TaAgSrS4 (P21/m, monoclinic) by r2SCAN+rVV10 => theoretical volume deformation potential of the minimum direct band gap 2.48 eV, hydrostatic bulk modulus 27.7 GPa